| formula | functional | VBO (LaCuOSe relative to ZnSe) [eV] | CBO (LaCuOSe relative to ZnSe) [eV] |
|---|---|---|---|
| tetragonal LaCuOSe(100)/cubic ZnSe(110) heterojunction, coincidence cell 2 | r²SCAN+rVV10 with HSE06 band edges | 0.681 | 0.964 |